## K2In2SiGe3O12 in P1
SevenNet-0 (machine-learned potential) results
volume of the conventional unit cell: 274.5 Å³
number of formula units Z: 1

## L12 Pd$_{3}$Pu
DFT-PBEsol results
remark: not the ground state
volume of the conventional unit cell (Z = 1): 67.71 Å³